DFT results

compound, symmetry, method, result
BaLa2Cu6, P6/mmm, r²SCAN, lightness (L*) 76; a* value 12; CIELAB b* 2; chroma in the CIE L*a*b* colour space 12
As8Se9, R-3m, r2SCAN+rVV10, lightness (L*) 83; a* value -1; CIELAB b* -5; chroma in the CIE L*a*b* colour space 5
Ir6Al2B (iridium aluminum boride), "Fm-3m, #225", r²SCAN, lightness (L*) 77; a* value -2; CIELAB b* -11; chroma in the CIE L*a*b* colour space 11
La2Mn3Cu9As7 (lanthanum manganese copper arsenide), "P-6, #174", r²SCAN, lightness (L*) 77; a* value -1; CIELAB b* 2; chroma in the CIE L*a*b* colour space 2
KLi4Ag3F12 (potassium lithium silver fluoride), "Im-3, #204", r²SCAN, lightness (L*) 40; a* value 1; CIELAB b* -6; chroma in the CIE L*a*b* colour space 7
Pt3Cu, Cmmm, r²SCAN, lightness (L*) 88; a* value 1; CIELAB b* 4; chroma in the CIE L*a*b* colour space 4
intermetallic ScNiPdZn, "F-43m, #216", r²SCAN, lightness (L*) 75; a* value 3; CIELAB b* 7; chroma in the CIE L*a*b* colour space 8
intermetallic TiRuAl, "Cmcm, #63", r²SCAN, lightness (L*) 76; a* value -2; CIELAB b* 1; chroma in the CIE L*a*b* colour space 2
YMn2C2 (yttrium manganese carbide), "Fddd, #70", r²SCAN, lightness (L*) 73; a* value 3; CIELAB b* 4; chroma in the CIE L*a*b* colour space 5
La8IrIn2, C2/m, r²SCAN, lightness (L*) 82; a* value 0.00; CIELAB b* 0.00; chroma in the CIE L*a*b* colour space 0.00
Sc4Pd2AuIn, R-3m, r²SCAN, lightness (L*) 68; a* value 2; CIELAB b* 7; chroma in the CIE L*a*b* colour space 7
Sc2Rh5CuB2 (scandium rhodium copper boride), "P4/mbm, #127", r²SCAN, lightness (L*) 78; a* value 0.00
intermetallic YIn5, "Cmmm, #65", r²SCAN, lightness (L*) 90; a* value 0.00; CIELAB b* 0.00; chroma in the CIE L*a*b* colour space 0.00
Y3O2N, "Pnma, #62", r²SCAN, lightness (L*) 94; a* value -3; CIELAB b* 17; chroma in the CIE L*a*b* colour space 17
intermetallic LaIr, "Cmcm, #63", r²SCAN, lightness (L*) 83; a* value -1; CIELAB b* 2; chroma in the CIE L*a*b* colour space 2
intermetallic Ca5AuPb4, "P4/mmm, #123", r²SCAN, lightness (L*) 84; a* value 0.00; CIELAB b* 25; chroma in the CIE L*a*b* colour space 25
intermetallic SrPt2Al9, "I4_1/amd, #141", r²SCAN, lightness (L*) 84; a* value 2; CIELAB b* 0.00; chroma in the CIE L*a*b* colour space 2
Mg2Pt5Au, Pbam, r²SCAN, lightness (L*) 86; a* value -5; CIELAB b* 3; chroma in the CIE L*a*b* colour space 6
ScHf2Al6, P6/mmm, r²SCAN, lightness (L*) 75; a* value 3; CIELAB b* -4; chroma in the CIE L*a*b* colour space 5
SrZn2Si2 (strontium zinc silicide), "I4/mmm, #139", r²SCAN, lightness (L*) 76; a* value 2; CIELAB b* -3; chroma in the CIE L*a*b* colour space 4
YIn2, Imma, r²SCAN, lightness (L*) 79; a* value -2; CIELAB b* -2; chroma in the CIE L*a*b* colour space 3
Mg8IrGa2, C2/m, r²SCAN, lightness (L*) 85; a* value 1; CIELAB b* -1; chroma in the CIE L*a*b* colour space 1
Ca2Ir4CuGe3 (calcium iridium copper germanide), "P-4m2, #115", r²SCAN, lightness (L*) 80; a* value -4; CIELAB b* 8; chroma in the CIE L*a*b* colour space 9
Cu4ZnIn, F-43m, r²SCAN, lightness (L*) 85; a* value 3; CIELAB b* -1; chroma in the CIE L*a*b* colour space 3
Ba2Pt6GaB (barium platinum gallium boride), "R-3m, #166", r²SCAN, lightness (L*) 77; a* value 1; CIELAB b* 2; chroma in the CIE L*a*b* colour space 3
intermetallic Mg2NiGa6, "C2/m, #12", r²SCAN, lightness (L*) 87; a* value 1; CIELAB b* 1; chroma in the CIE L*a*b* colour space 2
AgCuHgSnS4, "I-4, #82", r²SCAN, lightness (L*) 57; a* value 3; CIELAB b* 1; chroma in the CIE L*a*b* colour space 3
Zr2TiN2 (zirconium titanium nitride), "C2/m, #12", r²SCAN, lightness (L*) 77; a* value 2; CIELAB b* 1; chroma in the CIE L*a*b* colour space 2
intermetallic ScPt2Zn, "I4/mmm, #139", r²SCAN, lightness (L*) 77; a* value 3; CIELAB b* 2; chroma in the CIE L*a*b* colour space 4
Sr2Pd6CuSi, C2/m, r²SCAN, lightness (L*) 78; a* value 0.00; CIELAB b* 0.00; chroma in the CIE L*a*b* colour space 0.00
PdZn3Al12, P4/mmm, r²SCAN, lightness (L*) 93; a* value -1; CIELAB b* -2; chroma in the CIE L*a*b* colour space 2
intermetallic Mg3PtIn3, "P6_3/mmc, #194", r²SCAN, lightness (L*) 88; a* value 0.00; CIELAB b* -3; chroma in the CIE L*a*b* colour space 3